DFT results

We ran r²SCAN on a-HfO₂ covered by Ca₃Co (remark: a learned potential made the glass) and found that its Φ_m of the separated electrode is 2.810 eV.
When Cs2KRhCl6 (space group Fm-3m) is calculated with PET-OMat-S (machine-learned potential), the polycrystalline shear modulus in the Voigt-Reuss-Hill approximation is 8.67 GPa, the VRH Young's modulus is 22.50 GPa, the elastic stiffness constant C11 is 39.05 GPa, the elastic stiffness constant C12 is 8.40 GPa, the elastic stiffness constant C44 is 5.80 GPa and the VRH Poisson's ratio is 0.298.
We ran r2SCAN+rVV10 on the (10-11) surface of SrIn2P2 (space group P63/mmc) (remark: may be polar) and found that its γ_surf is 0.95 J/m².
We ran r²SCAN on NiRhPd₄ (space group #12) (remark: metallic, and in good metals electrons carry most of the heat) and found that its K/G is 2.59, its longitudinal acoustic velocity is 5.00 km s⁻¹, its shear wave velocity is 2.53 km s⁻¹, its mean sound speed is 2.83 km s⁻¹, its Debye characteristic temperature is 348 K and its theoretical minimum κ_L is 0.95 W/m·K.
We ran r2SCAN+rVV10 on C₂₄H₂₄N₂O₂ (space group #2) and found that its EFG V_zz (O) is -18.7 ×10²¹ V/m², its quadrupole asymmetry parameter for oxygen is 0.45, its O NQCC (absolute value) is 11.6 MHz, its frequency of the uppermost O NQR line is 3.35 MHz, its EFG V_zz (N) is -8.18 ×10²¹ V/m² and its quadrupole asymmetry parameter for nitrogen is 0.03.
We ran r²SCAN on Tl₂In₄GeSe₈ (space group #4) and found that its formation enthalpy is -0.57 eV per atom.
When TiV2Al (space group F-43m) is calculated with r²SCAN, the imaginary dielectric function ε_2 (interband only) at 3 eV is 20 and the imaginary dielectric function ε_2 (interband only) at 5 eV is 7.3.
When Ca₁₆Sn₁₅AsO₄₈ (space group #2) is calculated with r²SCAN, the B_0 is 165 GPa.